BaSrNi (P21/m) | r2SCAN+rVV10 | net magnetic moment 0.00 μB per formula unit
monoclinic Sr₂CuP₂O₈ (C2/m, No. 12) | r2SCAN meta-GGA (remark: not the ground state) | net moment 1.00 μB/formula unit
tetragonal RaMn₂Bi₂ (I4/mmm, No. 139) | MS-PBEl (remark: not the ground state) | total magnetic moment 8.72 μB per formula unit
Ca3Y4Te9 (R-3m) | r2SCAN+rVV10 | total magnetic moment 0.00 μB per formula unit
tetragonal TlPaO₄ (I4₁/a, No. 88) | r2SCAN meta-GGA | magnetic moment per formula unit 0.00 μB
orthorhombic K₂VI₃F (Immm, No. 71) | HSE06 hybrid DFT (remark: another spin order may be lower) | net moment 3.00 μB/formula unit
orthorhombic BaHo₂O₄ (Pnma, No. 62) | r2SCAN meta-GGA (remark: 4f moments left out) | magnetic moment 0.00 μB per formula unit
tetragonal Ti₈Zn (I4/mmm, No. 139) | r2SCAN meta-GGA | total spin moment 0.00 μB/formula unit
rhombohedral MgIn(BO₃)₂ (R-3, No. 148) | r2SCAN meta-GGA | magnetic moment 1.0 μB/formula unit
tetragonal MgCd₂ZnTe₄ (I-4, No. 82) | rev-vdW-DF2 | total magnetic moment 0.00 μB per formula unit
monoclinic VMn₄Zn₁₀ (C2/m, No. 12) | r2SCAN meta-GGA | net magnetic moment 0.00 μB per formula unit
tetragonal Zr₇RhInAl (P4/mmm, No. 123) | DFT (PBEsol) | magnetic moment 0.00 μB per formula unit